Computed values

formula & symmetry & functional & compression modulus [GPa] \\
\hline
Al₄AsGaInN₅ & No. 8 & PET-OMat-S (machine-learned potential) & 135 \\
VPdCoNi & Pmmm & DFT-PBEsol & 244 \\